At the r²SCAN level, AgCuGa₂O₄ in P-6m2 shows an electron Fröhlich coupling constant of 0.832, a polaron binding energy E_pol (electron) of 55 meV, a conduction-band polaron mass of 0.55 m₀, a Fröhlich polaron coupling constant for holes of 2.82, an E_b (hole polaron) of 199 meV and a polaron-renormalized hole effective mass of 9.2 m₀. At the r²SCAN level, B₆As in R-3m shows an electron Fröhlich coupling constant of 0.062, a polaron binding energy E_pol (electron) of 3.0 meV, a conduction-band polaron mass of 0.34 m₀, a Fröhlich polaron coupling constant for holes of 0.078, an E_b (hole polaron) of 3.8 meV and a polaron-renormalized hole effective mass of 0.60 m₀.